DFT results

| Crystal | Space group | Theory | Resistivity times mean free path along worst axis [×10⁻¹⁶ Ω m²] |
|---|---|---|---|
| Ba2Ir2Ga | C2/c | r2SCAN | 43.0 |
| orthorhombic La1 Mg5 Pd2 | Immm, No. 71 | r2SCAN | 17.2 |
| orthorhombic Ru1 Sc1 | Imma, No. 74 | r2SCAN | 15.7 |
| tetragonal Au1 Bi4 Pt3 Sr2 | P-4m2, No. 115 | r2SCAN+rVV10 | 39.4 |